| compound | space group | method | result |
|---|---|---|---|
| Al₈Se₇S | Cm | PBE+D3(BJ) | cell volume V 772.3 Å³; number of formula units Z 2 |
| Cs2KLa3Se6 | C2/m | r²SCAN | cell volume V (24 atoms) 850.7 Å³; volume per atom 35.44 Å³ |